C$_{28}$H$_{14}$F$_{10}$N$_{4}$ in No. 2
functional: r2SCAN+rVV10 shifted to the HSE06 gap
theoretical excess of the optical onset over the energy gap: 0.16 eV
photon energy at which the direct absorption coefficient reaches 10 μm⁻¹: 3.25 eV
direct-transition absorption coefficient α(589 nm): 0.00 per μm
ideal solar cell efficiency η (thickness L = 0.5 μm, direct absorption): 3.0 %

Ca$_{3}$Mn$_{2}$WO$_{9}$ in No. 14
functional: r2SCAN+U shifted to the HSE06 gap
theoretical excess of the optical onset over the energy gap: 0.55 eV
photon energy at which the direct absorption coefficient reaches 10 μm⁻¹: 1.84 eV
direct-transition absorption coefficient α(589 nm): 13 per μm
ideal solar cell efficiency η (thickness L = 0.5 μm, direct absorption): 17.3 %

potassium cerium bismuth sulfide (K₄CeBi₃S₈) in R-3m
functional: r2SCAN+rVV10 shifted to the HSE06 gap
theoretical excess of the optical onset over the energy gap: 0.17 eV
photon energy at which the direct absorption coefficient reaches 10 μm⁻¹: 4.73 eV
direct-transition absorption coefficient α(589 nm): 0.00 per μm
ideal solar cell efficiency η (thickness L = 0.5 μm, direct absorption): 7.2 %

K2PbUBr8 in P2/m
functional: r2SCAN+U shifted to the HSE06 gap
theoretical excess of the optical onset over the energy gap: 0.70 eV
photon energy at which the direct absorption coefficient reaches 10 μm⁻¹: 4.89 eV
direct-transition absorption coefficient α(589 nm): 0.00 per μm

Fr$_{2}$NiCl$_{5}$ in No. 123
functional: r2SCAN+U+rVV10 shifted to the HSE06 gap
theoretical excess of the optical onset over the energy gap: 0.12 eV
photon energy at which the direct absorption coefficient reaches 10 μm⁻¹: 2.06 eV
direct-transition absorption coefficient α(589 nm): 10 per μm
ideal solar cell efficiency η (thickness L = 0.5 μm, direct absorption): 22.7 %

SrPrCuSe$_{3}$ in No. 62
functional: r2SCAN+rVV10 shifted to the HSE06 gap
remark: 4f levels left out
theoretical excess of the optical onset over the energy gap: 0.47 eV
photon energy at which the direct absorption coefficient reaches 10 μm⁻¹: 3.33 eV
direct-transition absorption coefficient α(589 nm): 0.22 per μm
ideal solar cell efficiency η (thickness L = 0.5 μm, direct absorption): 13.9 %

K$_{2}$NaScAs$_{2}$ in No. 72
functional: r2SCAN+rVV10 shifted to the HSE06 gap
theoretical excess of the optical onset over the energy gap: 0.46 eV
photon energy at which the direct absorption coefficient reaches 10 μm⁻¹: 2.56 eV
direct-transition absorption coefficient α(589 nm): 0.29 per μm
ideal solar cell efficiency η (thickness L = 0.5 μm, direct absorption): 13.3 %

Na$_{2}$Nb$_{2}$SeS$_{3}$ in No. 156
functional: r2SCAN shifted to the HSE06 gap
theoretical excess of the optical onset over the energy gap: 0.55 eV
photon energy at which the direct absorption coefficient reaches 10 μm⁻¹: 1.76 eV
direct-transition absorption coefficient α(589 nm): 32 per μm
ideal solar cell efficiency η (thickness L = 0.5 μm, direct absorption): 17.5 %

Pb$_{4}$MnSb$_{3}$O$_{13}$ in No. 8
functional: r2SCAN+U shifted to the HSE06 gap
theoretical excess of the optical onset over the energy gap: 0.36 eV
photon energy at which the direct absorption coefficient reaches 10 μm⁻¹: 3.86 eV
direct-transition absorption coefficient α(589 nm): 0.017 per μm
ideal solar cell efficiency η (thickness L = 0.5 μm, direct absorption): 7.1 %

Na$_{2}$CaHfSe$_{4}$ in No. 10
functional: r2SCAN shifted to the HSE06 gap
theoretical excess of the optical onset over the energy gap: 0.18 eV
photon energy at which the direct absorption coefficient reaches 10 μm⁻¹: 3.17 eV
direct-transition absorption coefficient α(589 nm): 1.9 per μm
ideal solar cell efficiency η (thickness L = 0.5 μm, direct absorption): 21.0 %

Sr$_{2}$RhPuO$_{6}$ in No. 14
functional: r2SCAN shifted to the HSE06 gap
theoretical excess of the optical onset over the energy gap: 0.02 eV
photon energy at which the direct absorption coefficient reaches 10 μm⁻¹: 2.01 eV
direct-transition absorption coefficient α(589 nm): 17 per μm
ideal solar cell efficiency η (thickness L = 0.5 μm, direct absorption): 24.5 %

Cs$_{2}$FeTiS$_{4}$ in No. 70
functional: r2SCAN+rVV10 shifted to the HSE06 gap
theoretical excess of the optical onset over the energy gap: 0.18 eV
photon energy at which the direct absorption coefficient reaches 10 μm⁻¹: 2.28 eV
direct-transition absorption coefficient α(589 nm): 0.00 per μm
ideal solar cell efficiency η (thickness L = 0.5 μm, direct absorption): 9.0 %

Li2PuCl6 in P42/mnm
functional: r2SCAN shifted to the HSE06 gap
theoretical excess of the optical onset over the energy gap: 0.19 eV
photon energy at which the direct absorption coefficient reaches 10 μm⁻¹: 4.57 eV
direct-transition absorption coefficient α(589 nm): 0.00 per μm
ideal solar cell efficiency η (thickness L = 0.5 μm, direct absorption): 7.6 %

Li$_{4}$CoFeO$_{6}$ in No. 1
functional: r2SCAN+U shifted to the HSE06 gap
theoretical excess of the optical onset over the energy gap: 0.13 eV
photon energy at which the direct absorption coefficient reaches 10 μm⁻¹: 2.65 eV
direct-transition absorption coefficient α(589 nm): 0.63 per μm
ideal solar cell efficiency η (thickness L = 0.5 μm, direct absorption): 18.2 %

Ag3Cd2PuO6 in C2/m
functional: r2SCAN shifted to the HSE06 gap
theoretical excess of the optical onset over the energy gap: 0.64 eV
photon energy at which the direct absorption coefficient reaches 10 μm⁻¹: 3.81 eV
direct-transition absorption coefficient α(589 nm): 0.020 per μm
ideal solar cell efficiency η (thickness L = 0.5 μm, direct absorption): 10.1 %

Na$_{2}$LiInP$_{2}$ in No. 72
functional: r2SCAN shifted to the HSE06 gap
theoretical excess of the optical onset over the energy gap: 0.17 eV
photon energy at which the direct absorption coefficient reaches 10 μm⁻¹: 2.63 eV
direct-transition absorption coefficient α(589 nm): 2.3 per μm
ideal solar cell efficiency η (thickness L = 0.5 μm, direct absorption): 22.0 %

HoAgSe2 in P212121
functional: r2SCAN shifted to the HSE06 gap
remark: 4f levels left out
theoretical excess of the optical onset over the energy gap: 0.65 eV
photon energy at which the direct absorption coefficient reaches 10 μm⁻¹: 3.00 eV
direct-transition absorption coefficient α(589 nm): 0.051 per μm
ideal solar cell efficiency η (thickness L = 0.5 μm, direct absorption): 9.5 %

K$_{2}$CaCdBi$_{2}$ in No. 72
functional: r2SCAN+rVV10 shifted to the HSE06 gap
theoretical excess of the optical onset over the energy gap: 0.12 eV
photon energy at which the direct absorption coefficient reaches 10 μm⁻¹: 1.87 eV
direct-transition absorption coefficient α(589 nm): 29 per μm
ideal solar cell efficiency η (thickness L = 0.5 μm, direct absorption): 27.8 %

IrCdTlH$_{6}$ in No. 149
functional: r2SCAN shifted to the HSE06 gap + spin-orbit coupling
theoretical excess of the optical onset over the energy gap: 1.49 eV
photon energy at which the direct absorption coefficient reaches 10 μm⁻¹: 3.82 eV
direct-transition absorption coefficient α(589 nm): 0.00 per μm
ideal solar cell efficiency η (thickness L = 0.5 μm, direct absorption): 2.1 %

Cs(BF$_{4}$)$_{2}$ in No. 12
functional: r2SCAN shifted to the HSE06 gap
theoretical excess of the optical onset over the energy gap: 0.07 eV
photon energy at which the direct absorption coefficient reaches 10 μm⁻¹: 2.89 eV
direct-transition absorption coefficient α(589 nm): 0.00 per μm
ideal solar cell efficiency η (thickness L = 0.5 μm, direct absorption): 7.0 %

Ni$_{3}$Mn$_{2}$Nb(PO$_{4}$)$_{6}$ in No. 1
functional: r2SCAN+U shifted to the HSE06 gap
theoretical excess of the optical onset over the energy gap: 0.09 eV
photon energy at which the direct absorption coefficient reaches 10 μm⁻¹: 0.83 eV
direct-transition absorption coefficient α(589 nm): 13 per μm
ideal solar cell efficiency η (thickness L = 0.5 μm, direct absorption): 21.4 %

FrCuPuSe$_{3}$ in No. 63
functional: r2SCAN+rVV10 shifted to the HSE06 gap
theoretical excess of the optical onset over the energy gap: 0.32 eV
photon energy at which the direct absorption coefficient reaches 10 μm⁻¹: 1.52 eV
direct-transition absorption coefficient α(589 nm): 26 per μm
ideal solar cell efficiency η (thickness L = 0.5 μm, direct absorption): 22.6 %

PbSe3 in P21/m
functional: r2SCAN shifted to the HSE06 gap + spin-orbit coupling
theoretical excess of the optical onset over the energy gap: 0.13 eV
photon energy at which the direct absorption coefficient reaches 10 μm⁻¹: 0.92 eV
direct-transition absorption coefficient α(589 nm): 37 per μm
ideal solar cell efficiency η (thickness L = 0.5 μm, direct absorption): 10.4 %

Na4ZnNp3N8 in R-3m
functional: r2SCAN shifted to the HSE06 gap
theoretical excess of the optical onset over the energy gap: 0.46 eV
photon energy at which the direct absorption coefficient reaches 10 μm⁻¹: 2.89 eV
direct-transition absorption coefficient α(589 nm): 0.044 per μm
ideal solar cell efficiency η (thickness L = 0.5 μm, direct absorption): 12.3 %

InGa$_{2}$Br$_{8}$ in No. 12
functional: r2SCAN+rVV10 shifted to the HSE06 gap
theoretical excess of the optical onset over the energy gap: 0.08 eV
photon energy at which the direct absorption coefficient reaches 10 μm⁻¹: 0.97 eV
direct-transition absorption coefficient α(589 nm): 0.00 per μm
ideal solar cell efficiency η (thickness L = 0.5 μm, direct absorption): 9.2 %

AgBi$_{3}$Se$_{5}$ in No. 12
functional: r2SCAN shifted to the HSE06 gap + spin-orbit coupling
theoretical excess of the optical onset over the energy gap: 0.09 eV
photon energy at which the direct absorption coefficient reaches 10 μm⁻¹: 1.20 eV
direct-transition absorption coefficient α(589 nm): 54 per μm
ideal solar cell efficiency η (thickness L = 0.5 μm, direct absorption): 8.6 %

PdTeO$_{4}$ in No. 14
functional: r2SCAN shifted to the HSE06 gap
theoretical excess of the optical onset over the energy gap: 0.09 eV
photon energy at which the direct absorption coefficient reaches 10 μm⁻¹: 1.88 eV
direct-transition absorption coefficient α(589 nm): 28 per μm
ideal solar cell efficiency η (thickness L = 0.5 μm, direct absorption): 29.9 %

magnesium zinc iridium oxide (Mg₂ZnIrO₆) in R3
functional: r2SCAN shifted to the HSE06 gap
theoretical excess of the optical onset over the energy gap: 0.16 eV
photon energy at which the direct absorption coefficient reaches 10 μm⁻¹: 2.20 eV
direct-transition absorption coefficient α(589 nm): 4.3 per μm
ideal solar cell efficiency η (thickness L = 0.5 μm, direct absorption): 20.3 %

ThH₂I₂ in R-3m
functional: r2SCAN shifted to the HSE06 gap + spin-orbit coupling
theoretical excess of the optical onset over the energy gap: 0.12 eV
photon energy at which the direct absorption coefficient reaches 10 μm⁻¹: 3.40 eV
direct-transition absorption coefficient α(589 nm): 0.00 per μm
ideal solar cell efficiency η (thickness L = 0.5 μm, direct absorption): 8.2 %

BiCdNpO$_{6}$ in No. 163
functional: r2SCAN shifted to the HSE06 gap + spin-orbit coupling
theoretical excess of the optical onset over the energy gap: 0.01 eV
photon energy at which the direct absorption coefficient reaches 10 μm⁻¹: 2.94 eV
direct-transition absorption coefficient α(589 nm): 6.1 per μm
ideal solar cell efficiency η (thickness L = 0.5 μm, direct absorption): 25.4 %

K2Zn2AsP in P-6m2
functional: r2SCAN+rVV10 shifted to the HSE06 gap
theoretical excess of the optical onset over the energy gap: 0.05 eV
ideal solar cell efficiency η (thickness L = 0.5 μm, direct absorption): 30.1 %

RhSbS3 in P21/m
functional: r2SCAN+rVV10 shifted to the HSE06 gap
theoretical excess of the optical onset over the energy gap: 0.44 eV
photon energy at which the direct absorption coefficient reaches 10 μm⁻¹: 1.19 eV
direct-transition absorption coefficient α(589 nm): 29 per μm
ideal solar cell efficiency η (thickness L = 0.5 μm, direct absorption): 14.9 %